Task: estimate the GGA-PBEsol result for monoclinic CdMgP2Sr in P21/c.
Answer: total magnetic moment 0.00 μB per formula unit

Task: estimate the PBEsol+SOC result for tetragonal CoDySi3 in I4mm (remark: other calculations of this phase find no net moment).
Answer: total magnetic moment 4.49 μB per formula unit

Q: What does r²SCAN give for Rb2YOs3O12 in R-3m?
A: The magnetic moment is 1.8 μB per formula unit.

Q: What does PBEsol+SOC give for trigonal CdMgMn4Te6 in P3m1 (remark: not the ground state)?
A: The net magnetic moment is 19.97 μB/formula unit.